formula; symmetry; theory; result
B10Ba2O17; P-1; r2SCAN0; "unit-cell volume 616.5 Å³; number of atoms in the cell 58; volume per atom 10.63 Å³"
HfSiC2; Pmc21; AM05; "cell volume V 100.7 Å³; number of formula units Z 2"
FeMn2O6; P1; r2SCAN+U; "cell volume V (18 atoms) 178.6 Å³; volume per atom 9.920 Å³"
FInS2Sr; Pmmn; r2SCAN+rVV10; "cell volume V (Z = 2) 217.5 Å³; volume per atom 21.75 Å³"
Sr3Pb5TeBr14; Imm2; HSE06+D3; "volume of the unit cell 1370 Å³; number of atoms in the cell 46; volume per atom 29.78 Å³"
rutile-type nickelous fluoride; -; PBEsol+U; "volume of the unit cell (6 atoms) 66.87 Å³; volume per atom 11.14 Å³"
valentinite (antimony sesquioxide); -; SevenNet-0+D3(BJ) (machine-learned potential); unit cell volume (Z = 4) 323.4 Å³
LuAlO3; R3c; PBE; "conventional cell volume (hexagonal axes) 309.4 Å³; number of atoms in the cell 30"
magnesium carbodiimide; R-3m; MACE-MPA-0 (machine-learned potential); unit cell volume (hexagonal axes, Z = 3) 138.2 Å³
BiTe; F-43m; PBEsol; volume of the unit cell (Z = 4) 359.4 Å³
In3NiPd; P3m1; PBEsol; cell volume (Z = 1) 92.24 Å³
α-beryllium diiodide; -; rev-vdW-DF2; conventional cell volume (Z = 4) 409.0 Å³
SrCa2LaNi; P4/mmm; HSE06; "unit-cell volume 184.7 Å³; number of formula units Z 1"
CaCr2O4; C2/m; r2SCAN+U; "volume of the conventional unit cell 327.0 Å³; number of formula units Z 4"
gamma-GeTe; Pnma; LDA; "cell volume 204.0 Å³; number of atoms in the cell 8"
ordered In0.5Al1.5O3; Cm; PBE; "volume of the conventional unit cell 214.0 Å³; number of atoms in the cell 20"
C16H14N4O4; P2_1/c; r2SCAN+rVV10; unit-cell volume (Z = 2) 726.6 Å³
lithium zirconium nitride; P-3m1; r2SCAN+D4; unit cell volume (Z = 1) 50.10 Å³
GeN4Si2; P2_1/m; PBE; "unit cell volume 158.2 Å³; number of formula units Z 2"
defect chalcopyrite CdGa2S4; I-4; MS2; "unit cell volume (14 atoms) 319.5 Å³; volume per atom 22.82 Å³"
Cd4Te3S; P-43m; PBE; unit cell volume (8 atoms) 269.1 Å³
MoNi3; Pmmn; optPBE-vdW; "conventional cell volume (Z = 2) 96.02 Å³; volume per atom 12.00 Å³"
Ag5CaIn; I-4m2; LAK; unit cell volume (Z = 2) 311.3 Å³
CdGeLi2; Fm-3m; SevenNet-0 (machine-learned potential); volume of the unit cell (Z = 4) 268.7 Å³
LaSi2; P6/mmm; r2SCAN; "cell volume V 65.01 Å³; number of formula units Z 1; volume per atom 21.67 Å³"
GeHfRu4Zn2; P4/mmm; PBEsol; unit cell volume (8 atoms) 112.3 Å³
ScRh3B2; P6/mmm; HISS; "unit cell volume 73.70 Å³; number of formula units Z 1"
rock-salt hafnium(III) nitride; Fm-3m; SCAN; unit cell volume (Z = 4) 90.92 Å³
BOsTa; Pnma; r2SCAN; conventional cell volume (12 atoms) 150.7 Å³
Co2Fe3; R-3m; r2SCAN; cell volume V (hexagonal axes, 15 atoms) 171.9 Å³
tetragonal lanthanum orthovanadate; I4_1/amd; BEEF-vdW; "cell volume V 376.8 Å³; number of formula units Z 4; volume per atom 15.70 Å³"
orthorhombic indium(II) sulfide; -; vdW-DF-cx; unit-cell volume (8 atoms) 182.9 Å³